Calculated properties

| Crystal | Space group | Functional | Result |
|---|---|---|---|
| gamma-silicon nitride | - | r2SCAN+rVV10 | cell volume 460.9 Å³; number of formula units Z 8 |
| D022 tantalum trialuminide | I4/mmm | DFT-LDA | cell volume V 122.3 Å³; number of atoms in the cell 8 |
| NaCd2AlO4 | I-42m | r2SCAN meta-GGA | volume of the unit cell 225.0 Å³; number of atoms in the cell 16 |
| Hf5ZrN6 | P-6m2 | AM05 | cell volume V 137.8 Å³; number of formula units Z 1 |
| Zn4P5I | I-4 | r2SCAN meta-GGA | volume of the unit cell 417.0 Å³; number of atoms in the cell 20 |
| Na2AgBi | Cmcm | r2SCAN meta-GGA | volume of the unit cell (16 atoms) 438.3 Å³ |
| fcc silver | - | DFT (PBEsol) | unit cell volume (4 atoms) 66.68 Å³ |
| Co4In3Ni3 | P3m1 | DFT (PBEsol) | cell volume V (10 atoms) 142.2 Å³ |
| KBaAs | P-62m | DFT (PBEsol) | unit cell volume 304.6 Å³; number of formula units Z 3; volume per atom 33.85 Å³ |
| Zn4Ta2O9 | P-3c1 | SevenNet-l3i5+D3(BJ) (machine-learned potential) | unit cell volume 334.9 Å³; number of atoms in the cell 30 |
| SnSi6C3Ge4 | Imm2 | r2SCAN meta-GGA | unit cell volume 468.6 Å³; number of atoms in the cell 28; volume per atom 16.74 Å³ |
| Rb3AuGe4 | Pmmn | r2SCAN meta-GGA | volume of the unit cell 531.1 Å³; number of formula units Z 2 |
| In7P4As3 | R3m | PET-OMAD-S (machine-learned potential) | volume of the unit cell (hexagonal axes, Z = 3) 1117 Å³ |
| eulytine (bismuth orthosilicate) | - | r2SCAN+rVV10 | cell volume (Z = 4) 1075 Å³; volume per atom 14.14 Å³ |
| hcp scandium | P6_3/mmc | DFT (PBE) | conventional cell volume (2 atoms) 49.30 Å³ |
| MgZrSnO4 | P2_1/c | r2SCAN+rVV10 | unit cell volume 753.2 Å³; number of atoms in the cell 56; volume per atom 13.45 Å³ |
| rock-salt CsCl | Fm-3m | DFT (PBE) | conventional cell volume 356.5 Å³; number of atoms in the cell 8; volume per atom 44.56 Å³ |
| Ra2HgP2 | Ibam | r2SCAN+rVV10 | unit cell volume 655.2 Å³; number of atoms in the cell 20 |
| YAgOS | R-3m | DFT-LDA | cell volume (hexagonal axes, 24 atoms) 393.4 Å³ |
| TiP | P63/mmc | r2SCAN meta-GGA | unit cell volume 63.38 Å³; number of formula units Z 2 |
| MoGeSi | I4mm | r2SCAN meta-GGA | conventional cell volume 85.14 Å³; number of atoms in the cell 6 |
| IrPdSi2 | Pmn21 | optB88-vdW | unit-cell volume 119.2 Å³; number of atoms in the cell 8; volume per atom 14.90 Å³ |
| 1T-PtS2 | P-3m1 | GFN1-xTB (tight binding) | volume of the conventional unit cell 48.23 Å³; number of formula units Z 1; volume per atom 16.08 Å³ |
| GeSb2STe3 | Imm2 | SevenNet-0 (machine-learned potential) | conventional cell volume (14 atoms) 432.0 Å³ |
| Ra3CoO5 | P63mc | r2SCAN+U | volume of the conventional unit cell (18 atoms) 346.1 Å³ |
| Cd2HgS2Se | Imm2 | DFT (PBEsol) | cell volume V 312.2 Å³; number of atoms in the cell 12 |
| orthorhombic germanium monosulfide | Pnma | rev-vdW-DF2 | unit cell volume 168.1 Å³; number of formula units Z 4; volume per atom 21.01 Å³ |
| Ge2CSi5 | I-4 | SevenNet-0 (machine-learned potential) | unit cell volume (16 atoms) 288.9 Å³; volume per atom 18.06 Å³ |
| SrCaAu2Al2 | P-3m1 | OFR2 | unit-cell volume 138.5 Å³; number of formula units Z 1; volume per atom 23.09 Å³ |
| Bi4GeTe7 | P-3m1 | vdW-DF2 | unit-cell volume 463.6 Å³; number of atoms in the cell 12 |
| BaZnTiSe4 | P4/nbm | MACE-MPA-0 (machine-learned potential) | unit-cell volume 438.4 Å³; number of formula units Z 2 |
| Au2InSn2Sb | P-4m2 | r2SCAN meta-GGA | unit cell volume 151.6 Å³; number of atoms in the cell 6 |